First-principles data

formula; theory; surface energy [J/m2]
(210)-oriented CsCl-type CoFe surface; r2SCAN+rVV10; 3.25